Calculated properties

ZrTiMo2C4 (C2/m, monoclinic) / SevenNet-l3i5 (machine-learned potential) / volume of the conventional unit cell: 176.1 Å³ / number of formula units Z: 2 / volume per atom: 11.01 Å³
iodargyrite (AgI) / r²SCAN / volume of the conventional unit cell: 143.8 Å³ / number of formula units Z: 2 / volume per atom: 35.95 Å³
HgZn3Te4 (Cm, monoclinic) / WC / volume of the conventional unit cell: 469.8 Å³ / number of formula units Z: 2
Sn2Pb4SiO8 (I-4m2) / r²SCAN+rVV10 / volume of the conventional unit cell (Z = 2): 570.2 Å³ / volume per atom: 19.01 Å³
Ta2In (I4/mmm, tetragonal) / r²SCAN / volume of the conventional unit cell: 114.7 Å³ / number of formula units Z: 2
Sr2FeO3Cl (P4/nmm, tetragonal) / GGA-PBEsol (remark: not the ground state) / volume of the conventional unit cell (14 atoms): 214.1 Å³
MgAu2Al (P6_3/mmc, hexagonal) / MACE-MPA-0 (machine-learned potential) / volume of the conventional unit cell (Z = 2): 145.9 Å³
KAgMnTe2 (P4/nmm, tetragonal) / r²SCAN+rVV10 / volume of the conventional unit cell: 295.5 Å³ / number of formula units Z: 2